Calculated properties

Task: estimate the HISS result for Fe2Mn [P-3m1] (remark: another spin order may be lower).
Answer: magnetic moment 9.14 μB/formula unit

Q: What does DFT-r2SCAN give for LiNiPdSi [F-43m]?
A: The magnetic moment is 0.00 μB/formula unit.

Task: estimate the DFT-r2SCAN result for CrFePd$_5$Pt [Amm2] (remark: another spin order may be lower).
Answer: magnetic moment 8.01 μB/formula unit

Task: estimate the DFT-r2SCAN result for K$_5$Na$_2$LiSi$_8$ [P2$_1$2$_1$2$_1$].
Answer: magnetic moment 0.00 μB/formula unit